First-principles data

- Y₂Cu₂O₂SeS (space group P4mm, No. 99): DFT-r2SCAN √⟨u_c²⟩ of Se at 298 K 0.090 Å, square root of the mean-square displacement (MSD) of Se along an axis normal to c at 298 K 0.095 Å, √⟨u_c²⟩ of S at 298 K 0.090 Å, square root of the mean-square displacement (MSD) of S along an axis normal to c at 298 K 0.100 Å
- Ca₂PtN₂ (space group I4/mmm, No. 139): DFT-r2SCAN √⟨u_c²⟩ of Ca at 298 K 0.078 Å, square root of the mean-square displacement (MSD) of Ca along an axis normal to c at 298 K 0.080 Å, √⟨u_c²⟩ of Pt at 298 K 0.065 Å, square root of the mean-square displacement (MSD) of Pt along an axis normal to c at 298 K 0.081 Å, √⟨u_c²⟩ of N at 298 K 0.073 Å, square root of the mean-square displacement (MSD) of N along an axis normal to c at 298 K 0.090 Å
- Cu₄TiSe₄ (space group I4̄2m, No. 121): DFT-r2SCAN √⟨u_c²⟩ of Cu at 298 K 0.117 Å, square root of the mean-square displacement (MSD) of Cu along an axis normal to c at 298 K 0.119 Å, √⟨u_c²⟩ of Ti at 298 K 0.078 Å, square root of the mean-square displacement (MSD) of Ti along an axis normal to c at 298 K 0.076 Å, √⟨u_c²⟩ of Se at 298 K 0.097 Å, square root of the mean-square displacement (MSD) of Se along an axis normal to c at 298 K 0.095 Å
- KNaS₂O₇ (space group P1̄, No. 2): DFT-r2SCAN rms displacement u_rms of S along [100] at T = 298 K 0.121 Å, b-axis RMS displacement of S at 298 K 0.126 Å, √⟨u_c²⟩ of S at 298 K 0.118 Å, rms displacement u_rms of O along [100] at T = 298 K 0.157 Å, b-axis RMS displacement of O at 298 K 0.158 Å, √⟨u_c²⟩ of O at 298 K 0.146 Å
- CoSnS (space group P21/c): DFT-r2SCAN rms displacement u_rms of S along [100] at T = 298 K 0.066 Å, b-axis RMS displacement of S at 298 K 0.064 Å, √⟨u_c²⟩ of S at 298 K 0.065 Å
- Ca₂Cu₂Ga (space group Immm, No. 71): DFT-r2SCAN rms displacement u_rms of Ga along [100] at T = 298 K 0.091 Å, b-axis RMS displacement of Ga at 298 K 0.093 Å, √⟨u_c²⟩ of Ga at 298 K 0.128 Å
- CaSn₂O₃ (space group Pnma, No. 62): r²SCAN+rVV10 rms displacement u_rms of O along [100] at T = 298 K 0.095 Å, b-axis RMS displacement of O at 298 K 0.121 Å, √⟨u_c²⟩ of O at 298 K 0.112 Å
- Na₃AlP₂ (space group Ibam, No. 72): DFT-r2SCAN rms displacement u_rms of P along [100] at T = 298 K 0.108 Å, b-axis RMS displacement of P at 298 K 0.109 Å, √⟨u_c²⟩ of P at 298 K 0.105 Å
- SrY2O4 (space group Cmcm): DFT-r2SCAN rms displacement u_rms of O along [100] at T = 298 K 0.079 Å, b-axis RMS displacement of O at 298 K 0.079 Å, √⟨u_c²⟩ of O at 298 K 0.084 Å
- diopside-type CaMgGe₂O₆: DFT-r2SCAN rms displacement u_rms of Ca along [100] at T = 298 K 0.102 Å, b-axis RMS displacement of Ca at 298 K 0.073 Å, √⟨u_c²⟩ of Ca at 298 K 0.079 Å, rms displacement u_rms of Mg along [100] at T = 298 K 0.106 Å, b-axis RMS displacement of Mg at 298 K 0.094 Å, √⟨u_c²⟩ of Mg at 298 K 0.080 Å
- AgInTeSe (space group Cc, No. 9): r²SCAN+rVV10 rms displacement u_rms of Ag along [100] at T = 298 K 0.202 Å, b-axis RMS displacement of Ag at 298 K 0.200 Å, √⟨u_c²⟩ of Ag at 298 K 0.198 Å, rms displacement u_rms of In along [100] at T = 298 K 0.145 Å, b-axis RMS displacement of In at 298 K 0.142 Å, √⟨u_c²⟩ of In at 298 K 0.141 Å
- MnVF₅ (space group C2/c, No. 15): r²SCAN+U rms displacement u_rms of F along [100] at T = 298 K 0.138 Å, b-axis RMS displacement of F at 298 K 0.134 Å, √⟨u_c²⟩ of F at 298 K 0.148 Å
- Ho₂CuGe₄O₁₂ (space group P1̄, No. 2): DFT-r2SCAN rms displacement u_rms of Ho along [100] at T = 298 K 0.081 Å, b-axis RMS displacement of Ho at 298 K 0.067 Å, √⟨u_c²⟩ of Ho at 298 K 0.074 Å, rms displacement u_rms of Cu along [100] at T = 298 K 0.090 Å, b-axis RMS displacement of Cu at 298 K 0.107 Å, √⟨u_c²⟩ of Cu at 298 K 0.083 Å
- Si(SeO3)2 (space group P21/c): DFT-r2SCAN rms displacement u_rms of O along [100] at T = 298 K 0.083 Å, b-axis RMS displacement of O at 298 K 0.091 Å, √⟨u_c²⟩ of O at 298 K 0.091 Å
- BiMgO₃ (space group R3, No. 146): DFT-r2SCAN √⟨u_c²⟩ of Bi at 298 K 0.075 Å, square root of the mean-square displacement (MSD) of Bi along an axis normal to c at 298 K 0.072 Å, √⟨u_c²⟩ of Mg at 298 K 0.082 Å, square root of the mean-square displacement (MSD) of Mg along an axis normal to c at 298 K 0.080 Å, √⟨u_c²⟩ of O at 298 K 0.091 Å, square root of the mean-square displacement (MSD) of O along an axis normal to c at 298 K 0.084 Å
- LT-Li₆PS₅I: DFT-r2SCAN rms displacement u_rms of Li along [100] at T = 298 K 0.175 Å, b-axis RMS displacement of Li at 298 K 0.179 Å, √⟨u_c²⟩ of Li at 298 K 0.174 Å, rms displacement u_rms of P along [100] at T = 298 K 0.104 Å, b-axis RMS displacement of P at 298 K 0.105 Å, √⟨u_c²⟩ of P at 298 K 0.106 Å
- Ba5Y8Zn4O21 (space group I4/m): DFT-r2SCAN √⟨u_c²⟩ of O at 298 K 0.085 Å, square root of the mean-square displacement (MSD) of O along an axis normal to c at 298 K 0.085 Å
- molybdenum pentafluoride (space group Pbcm, No. 57): r²SCAN+U+rVV10 rms displacement u_rms of Mo along [100] at T = 298 K 0.148 Å, b-axis RMS displacement of Mo at 298 K 0.135 Å, √⟨u_c²⟩ of Mo at 298 K 0.134 Å, rms displacement u_rms of F along [100] at T = 298 K 0.201 Å, b-axis RMS displacement of F at 298 K 0.193 Å, √⟨u_c²⟩ of F at 298 K 0.175 Å
- MnGe₂F₆ (space group P2₁/c, No. 14): r²SCAN+U rms displacement u_rms of Mn along [100] at T = 298 K 0.148 Å, b-axis RMS displacement of Mn at 298 K 0.170 Å, √⟨u_c²⟩ of Mn at 298 K 0.119 Å, rms displacement u_rms of Ge along [100] at T = 298 K 0.174 Å, b-axis RMS displacement of Ge at 298 K 0.175 Å, √⟨u_c²⟩ of Ge at 298 K 0.146 Å
- RhPTe (space group Pbca, No. 61): DFT-r2SCAN rms displacement u_rms of Te along [100] at T = 298 K 0.059 Å, b-axis RMS displacement of Te at 298 K 0.060 Å, √⟨u_c²⟩ of Te at 298 K 0.063 Å
- Ba₂Gd(BO₃)₂Cl (space group P2₁/m, No. 11): DFT-r2SCAN rms displacement u_rms of Ba along [100] at T = 298 K 0.098 Å, b-axis RMS displacement of Ba at 298 K 0.102 Å, √⟨u_c²⟩ of Ba at 298 K 0.104 Å, rms displacement u_rms of Gd along [100] at T = 298 K 0.068 Å, b-axis RMS displacement of Gd at 298 K 0.069 Å, √⟨u_c²⟩ of Gd at 298 K 0.084 Å
- MnCo₂Al₃ (space group P4/mmm, No. 123): DFT-r2SCAN √⟨u_c²⟩ of Mn at 298 K 0.059 Å, square root of the mean-square displacement (MSD) of Mn along an axis normal to c at 298 K 0.067 Å, √⟨u_c²⟩ of Co at 298 K 0.063 Å, square root of the mean-square displacement (MSD) of Co along an axis normal to c at 298 K 0.060 Å, √⟨u_c²⟩ of Al at 298 K 0.064 Å, square root of the mean-square displacement (MSD) of Al along an axis normal to c at 298 K 0.065 Å
- K₄U₃MoO₁₂ (space group I4/mmm, No. 139): r²SCAN+U √⟨u_c²⟩ of O at 298 K 0.114 Å, square root of the mean-square displacement (MSD) of O along an axis normal to c at 298 K 0.115 Å
- Cs₂KMnF₆ (space group I4/mmm, No. 139): r²SCAN+U √⟨u_c²⟩ of F at 298 K 0.146 Å, square root of the mean-square displacement (MSD) of F along an axis normal to c at 298 K 0.153 Å